Computed values

| compound | symmetry | system | functional | remark | result |
|---|---|---|---|---|---|
| Sr6P2NS | P21/c | - | r²SCAN+rVV10 | - | nearest-neighbour bond length d(Sr–N) 2.58 angstrom; nearest-neighbour bond length d(Sr–S) 2.90 angstrom; nearest-neighbour bond length d(Sr–P) 3.06 angstrom |
| intermetallic CoIn3 | P42/mnm | hole carriers | r²SCAN with spin–orbit coupling | The undoped crystal's own electrons and holes change the coefficient by 10 μV/K or more up to 10²¹ per cm³ at 300 K, up to 10²¹ at 600 K and up to 10²¹ at 900 K, and the second set's often at heavier doping and lower temperature too. Those values, of which some even have their sign reversed, hang on the overlap, and on giving electrons and holes the same relaxation time | Seebeck coefficient S at room temperature and doping concentration 1e+18 cm⁻³ -6 uV/K; Seebeck coefficient S at room temperature and doping concentration 1e+19 cm⁻³ -6 uV/K; Seebeck coefficient S at room temperature and doping concentration 1e+20 cm⁻³ -6 uV/K; Seebeck coefficient S at room temperature and doping concentration 1e+21 cm⁻³ -12 uV/K |
| VMnAs | Pnma | - | r²SCAN | - | electric field gradient V_zz at V 1.86 ×10²¹ V/m²; quadrupole asymmetry parameter for vanadium 0.38; size of the V NMR quadrupolar coupling C_Q 2.34 MHz; highest V NQR frequency 0.494 MHz; electric field gradient V_zz at Mn -1.47 ×10²¹ V/m²; quadrupole asymmetry parameter for manganese 0.98 |
| silver scandium fluoride (Ag4ScF7) | C2/m | - | r²SCAN | - | formation energy from the elements -2.14 eV atom⁻¹ |
| BiSc2WO8 | Cmmm | - | r²SCAN | - | DOS(E_F) (with SOC) 0.14 per eV per atom |
| Ir3PbB | R-3m | - | MACE-MPA-0 (machine-learned potential) | - | bulk modulus B_0 217 GPa |
| YCuO3 | R-3c | - | WC | - | formation energy from the elements -2.04 eV atom⁻¹ |
| Li2Ca11Mg21Ga2O36 | P3m1 | (10-11) face | r²SCAN | - | γ_surf 1.80 J m⁻² |
| Y2Ni2Ga7Ge | I4mm | - | r²SCAN | - | reflectance at a wavelength of 450 nm 56 %; reflectance at a wavelength of 550 nm 60 %; reflectance at a wavelength of 633 nm 59 %; reflectance at a wavelength of 650 nm 58 % |
| cesium mercury iodide (CsHg4I) | F-43m | - | r²SCAN shifted to the HSE06 gap | - | α_direct at λ = 589 nm 9.8 per μm; limiting efficiency of a 0.5-micrometre-thick solar cell based on the direct absorption spectrum 21.8 % |
| GeI2 on GaS | - | - | r²SCAN+rVV10 with HSE06 band edges | this method failed a lab check: barrier for holes | valence band discontinuity ΔE_v (positive if higher in GaS) -0.557 eV |
| Ba6Te2Se3S | C2/m | (11-2) face, terminated by Ba6Te2Se3S over Ba6Te2Se3S, from the bulk band edges | HSE | - | E_vac − E_VBM 4.71 eV |
| Sc2Sn | Pnma | - | r²SCAN | - | DOS at E_F 0.71 per eV per atom |
| HgBrF5 | C2/c | - | HSE | - | computed band gap 3.63 eV |
| Zr3NiIr2Ga2Al | Amm2 | - | r²SCAN | metallic, and in good metals electrons carry most of the heat | Pugh's ratio B/G 2.52; longitudinal elastic wave velocity (v_l) 5.14 km/s; transverse sound velocity 2.62 km/s; v_m 2.94 km/s; characteristic Debye temperature Θ 342 K; glass limit of κ_lat 0.88 W/mK |
| Ga2AlNP2 | I-4m2 | - | GGA-PBEsol | - | bulk modulus B_0 105 GPa |